First-principles data

V6NiGe in Pm-3, #200 | r²SCAN | total magnetic moment per atom 0.39 μB/atom
Yb2IrGe2 in C2/m, #12 | r²SCAN | 5d-projected local density of states at the Fermi level per eV per ytterbium atom 0.32 | 4f-projected local density of states at the Fermi level per eV per ytterbium atom 3.08 | 5d-projected local density of states at the Fermi level per eV per iridium atom 0.52 | 4s-projected local density of states at the Fermi level per eV per germanium atom 0.019 | 4p-projected local density of states at the Fermi level per eV per germanium atom 0.32